Computed values

formula	space group	theory	ΔEf per Mg atom (RPA) [eV]
Mg3Ru4Sb3	I4/mmm	derived from the RPA on formation and cohesion (on PBEsol's orbitals)	-0.99